W2N (Pnnm), on the lattice of Nb2N
functional: DFT-PBEsol
dimensionless electron–phonon coupling λel-ph: 1.085
electronic MFP λe (T = 300 K): 2.005 nm

BaZn (Cmcm)
functional: DFT-PBEsol
dimensionless electron–phonon coupling λel-ph: 0.636
electronic MFP λe (T = 300 K): 3.400 nm

Pd-Cu compound PdCu₃ (Pmm2)
functional: DFT-r2SCAN
dimensionless electron–phonon coupling λel-ph: 0.125
electronic MFP λe (T = 300 K): 33.60 nm

Ca-Au-Cu compound Ca₂AuCu₃ (Cm), same cell size and shape as Ca₂AuZn₃
functional: DFT-r2SCAN
dimensionless electron–phonon coupling λel-ph: 0.264
electronic MFP λe (T = 300 K): 12.96 nm

HfB (Cmcm), on the lattice of NbB
functional: DFT-PBEsol
dimensionless electron–phonon coupling λel-ph: 0.402
electronic MFP λe (T = 300 K): 5.589 nm

Lu-Zn-In compound LuZn₂In (Fm-3m)
functional: DFT-r2SCAN
dimensionless electron–phonon coupling λel-ph: 0.283
electronic MFP λe (T = 300 K): 12.87 nm